| Formula | Symmetry | Theory | Nearest neighbours (C–H) [Å] | Nearest neighbours (C–O) [Å] | Nearest neighbours (O–N) [Å] | Nearest neighbours (C–F) [Å] | Nearest neighbours (C–N) [Å] | Nearest neighbours (C–C) [Å] |
|---|---|---|---|---|---|---|---|---|
| C15H12ClFN2O5 | P-1 | r2SCAN+rVV10 | 1.08 | 1.22 | 1.22 | 1.33 | 1.35 | 1.37 |